MnSnS4 [P2/m, no. 10]
functional: r2SCAN+rVV10
CB effective mass m_n* within the layers: 0.63 m_0
n-type DOS effective mass: 1.4 m_0
conduction-band effective DOS at room temperature: 3.9e+19 cm^-3
spacing of the two lowest conduction bands in the spin channel of the CBM: 0.27 eV
hole effective mass m_p*: 1.1 m_0
effective mass of holes within the layers: 3.3 m_0